{"compound": "LaCuGa2Si", "space_group": "Imm2", "method": "r²SCAN", "ω_p [eV]": 3.67, "Fermi velocity v_F (rms) [×10⁵ m/s]": 6.16, "electrical resistivity times electron MFP [×10⁻¹⁶ Ω m²]": 24.2, "ω_p,min [eV]": 2.81, "largest principal plasma frequency [eV]": 4.42, "resistivity–mean free path product along the best axis [×10⁻¹⁶ Ω m²]": 17.2}
{"compound": "Sr4Cu3Ga", "space_group": "Pmm2", "method": "r²SCAN", "ω_p [eV]": 3.45, "Fermi velocity v_F (rms) [×10⁵ m/s]": 4.20, "electrical resistivity times electron MFP [×10⁻¹⁶ Ω m²]": 19.3, "ω_p,min [eV]": 1.96, "largest principal plasma frequency [eV]": 4.24, "resistivity–mean free path product along the best axis [×10⁻¹⁶ Ω m²]": 13.3}
{"compound": "SrLaSn6", "space_group": "P4/mmm", "method": "r²SCAN", "ω_p [eV]": 6.09, "Fermi velocity v_F (rms) [×10⁵ m/s]": 9.01, "electrical resistivity times electron MFP [×10⁻¹⁶ Ω m²]": 12.8, "ω_p,min [eV]": 5.91, "largest principal plasma frequency [eV]": 6.44, "resistivity–mean free path product along the best axis [×10⁻¹⁶ Ω m²]": 11.7}
{"compound": "Bi2AuSr4Sb2", "space_group": "C2/m, monoclinic", "method": "r2SCAN+rVV10", "ω_p [eV]": 1.86, "Fermi velocity v_F (rms) [×10⁵ m/s]": 7.27, "electrical resistivity times electron MFP [×10⁻¹⁶ Ω m²]": 107, "ω_p,min [eV]": 0.32, "largest principal plasma frequency [eV]": 3.11, "resistivity–mean free path product along the best axis [×10⁻¹⁶ Ω m²]": 39.2}
{"compound": "BaLaPd4Sn2", "space_group": "P-6m2", "method": "r²SCAN", "ω_p [eV]": 5.01, "Fermi velocity v_F (rms) [×10⁵ m/s]": 6.17, "electrical resistivity times electron MFP [×10⁻¹⁶ Ω m²]": 13.6, "ω_p,min [eV]": 1.73, "largest principal plasma frequency [eV]": 6.01, "resistivity–mean free path product along the best axis [×10⁻¹⁶ Ω m²]": 9.65}
{"compound": "Al2RhSc", "space_group": "Cmcm, orthorhombic", "method": "r²SCAN", "ω_p [eV]": 4.62, "Fermi velocity v_F (rms) [×10⁵ m/s]": 4.90, "electrical resistivity times electron MFP [×10⁻¹⁶ Ω m²]": 11.8, "ω_p,min [eV]": 4.34, "largest principal plasma frequency [eV]": 4.76, "resistivity–mean free path product along the best axis [×10⁻¹⁶ Ω m²]": 11.0}
{"compound": "Sn2LiNaS4", "space_group": "Fmm2, orthorhombic", "method": "r²SCAN", "ω_p [eV]": 3.54, "Fermi velocity v_F (rms) [×10⁵ m/s]": 9.00, "electrical resistivity times electron MFP [×10⁻¹⁶ Ω m²]": 38.9, "ω_p,min [eV]": 1.58, "largest principal plasma frequency [eV]": 5.63, "resistivity–mean free path product along the best axis [×10⁻¹⁶ Ω m²]": 17.8}
{"compound": "Rh6MnCr5", "space_group": "Cmmm, orthorhombic", "method": "r²SCAN", "ω_p [eV]": 4.33, "Fermi velocity v_F (rms) [×10⁵ m/s]": 3.11, "electrical resistivity times electron MFP [×10⁻¹⁶ Ω m²]": 9.07, "ω_p,min [eV]": 4.11, "largest principal plasma frequency [eV]": 4.46, "resistivity–mean free path product along the best axis [×10⁻¹⁶ Ω m²]": 8.47}
{"compound": "Gd3N2S", "space_group": "P-3m1, trigonal", "method": "r²SCAN", "ω_p [eV]": 3.75, "Fermi velocity v_F (rms) [×10⁵ m/s]": 7.03, "electrical resistivity times electron MFP [×10⁻¹⁶ Ω m²]": 24.9, "ω_p,min [eV]": 1.76, "largest principal plasma frequency [eV]": 4.42, "resistivity–mean free path product along the best axis [×10⁻¹⁶ Ω m²]": 18.1}
{"compound": "RuV2Nb3", "space_group": "Cmmm, orthorhombic", "method": "r²SCAN", "ω_p [eV]": 4.81, "Fermi velocity v_F (rms) [×10⁵ m/s]": 4.01, "electrical resistivity times electron MFP [×10⁻¹⁶ Ω m²]": 9.37, "ω_p,min [eV]": 3.90, "largest principal plasma frequency [eV]": 5.56, "resistivity–mean free path product along the best axis [×10⁻¹⁶ Ω m²]": 7.24}
{"compound": "Ca3PtSn3", "space_group": "C2/m", "method": "r²SCAN", "ω_p [eV]": 2.94, "Fermi velocity v_F (rms) [×10⁵ m/s]": 5.54, "electrical resistivity times electron MFP [×10⁻¹⁶ Ω m²]": 33.5, "ω_p,min [eV]": 1.93, "largest principal plasma frequency [eV]": 4.09, "resistivity–mean free path product along the best axis [×10⁻¹⁶ Ω m²]": 18.2}
{"compound": "AuMnTe2", "space_group": "P2_1/m, monoclinic", "method": "r2SCAN+rVV10", "ω_p [eV]": 2.57, "Fermi velocity v_F (rms) [×10⁵ m/s]": 4.80, "electrical resistivity times electron MFP [×10⁻¹⁶ Ω m²]": 38.1, "ω_p,min [eV]": 0.44, "largest principal plasma frequency [eV]": 3.32, "resistivity–mean free path product along the best axis [×10⁻¹⁶ Ω m²]": 22.3}